Within r2SCAN-L, ZrS3 (P21/m) is found to have a conventional cell volume (8 atoms) of 172.4 Å³.
Within SevenNet-l3i5 (machine-learned potential), CuCo5 (C2/m) is found to have a unit cell volume (12 atoms) of 131.8 Å³.
Mg2SiGeBi4 (I-4) was studied in PBEsol, where its cell volume V equals 534.9 Å³ and its number of formula units Z equals 2.
Within r2SCAN, Li2CaSnO4 (I-42m) is found to have a unit cell volume of 189.0 Å³ and a number of formula units Z of 2.
Within r2SCAN+D3(BJ), ZrSnS2Se2 (Cm) is found to have a conventional cell volume (Z = 2) of 296.9 Å³ and a volume per atom of 24.74 Å³.
CdI2-type ferrous bromide was studied in rev-vdW-DF2, where its conventional cell volume equals 72.64 Å³ and its number of formula units Z equals 1.
MnIn (P4/mmm) was studied in TPSS, where its cell volume equals 34.25 Å³ and its number of atoms in the cell equals 2.
Rb4SeSO6 (P3m1) was studied in SevenNet-0 (machine-learned potential), where its cell volume equals 267.5 Å³, its number of atoms in the cell equals 12 and its volume per atom equals 22.29 Å³.
Within r2SCAN, Lu15In4ZrN20 (R3m) is found to have a cell volume V (hexagonal axes) of 1568 Å³ and a number of formula units Z of 3.
Within LDA, Fe7Pd2 (P-3m1) is found to have a unit cell volume (Z = 1) of 106.4 Å³.
Within r2SCAN-L, TiPtGe (P-62m) is found to have a volume of the unit cell (9 atoms) of 142.9 Å³.
Mg3CdBeSeTe4 (Cm) was studied in r2SCAN, where its cell volume (20 atoms) equals 602.4 Å³ and its volume per atom equals 30.12 Å³.
Within RPBE, YSi2VO8 (I-4m2) is found to have a cell volume V of 269.4 Å³, a number of formula units Z of 2 and a volume per atom of 11.22 Å³.
Within r2SCAN, Nb2Mn3Ge (P63/mmc) is found to have a unit cell volume (Z = 2) of 176.4 Å³.
LiSc2Ru (Fm-3m) was studied in r2SCAN, where its unit-cell volume equals 277.1 Å³ and its number of atoms in the cell equals 16.
Within r2SCAN, Co2Ni3P3 (I-4m2) is found to have a unit cell volume (32 atoms) of 396.8 Å³.
Within BLYP, Hg2CrGe2 (Imm2) is found to have a unit-cell volume (10 atoms) of 246.0 Å³.
Within PET-OMat-S (machine-learned potential), fcc elemental iron (remark: not the ground state) is found to have a cell volume V of 41.32 Å³, a number of atoms in the cell of 4 and a volume per atom of 10.33 Å³.
2H-Si0.5Ge0.5 was studied in PET-MAD-S 1.6 (machine-learned potential), where its volume of the conventional unit cell (4 atoms) equals 85.63 Å³.
Within GFN1-xTB (tight binding), Ga3ScO6 (R3) is found to have a cell volume (hexagonal axes) of 302.3 Å³ and a number of atoms in the cell of 30.
TaAl2 (Cmmm) was studied in rMS-RPBEl, where its conventional cell volume equals 193.1 Å³, its number of atoms in the cell equals 12 and its volume per atom equals 16.09 Å³.
Within r2SCAN, ScTaZn4 (P63mc) is found to have a unit cell volume of 185.7 Å³ and a number of formula units Z of 2.
Within HSE06, Ag3SO4F (P-43m) is found to have a unit cell volume of 129.3 Å³ and a number of formula units Z of 1.
Within r2SCAN, Li4SmMg4Cd (P4/m) is found to have a unit cell volume of 218.5 Å³, a number of atoms in the cell of 10 and a volume per atom of 21.85 Å³.
SrIr4P3 (P4/mmm) was studied in PET-OMat-S (machine-learned potential), where its unit cell volume equals 138.6 Å³ and its number of atoms in the cell equals 8.
Within r2SCAN+rVV10, Al2AsSb (R3m) is found to have a volume of the conventional unit cell (hexagonal axes) of 311.3 Å³, a number of formula units Z of 3 and a volume per atom of 25.94 Å³.
CuInI4 (R-3m) was studied in MACE-MPA-0 (machine-learned potential), where its unit cell volume (hexagonal axes) equals 683.7 Å³ and its number of formula units Z equals 3.
KSnP (P63mc) was studied in r2SCAN, where its volume of the unit cell (6 atoms) equals 177.5 Å³ and its volume per atom equals 29.59 Å³.
Within PBEsol, indium(II) selenide (Pnnm) (remark: doubtful: it relaxed to a cell whose proportions differ from the given one's by over 8%) is found to have a unit cell volume (Z = 4) of 204.2 Å³.
Within revPBE+D3(BJ), ordered Ge0.5Si0.5O2 (P63mc) is found to have a unit cell volume of 229.3 Å³ and a number of atoms in the cell of 12.
SiIBr2 (C2/m) was studied in MACE-MPA-0+D3(BJ) (machine-learned potential), where its unit-cell volume (16 atoms) equals 595.3 Å³.
Within PBEsol, TiIn3O6 (R3) is found to have a conventional cell volume (hexagonal axes, Z = 3) of 368.3 Å³ and a volume per atom of 12.28 Å³.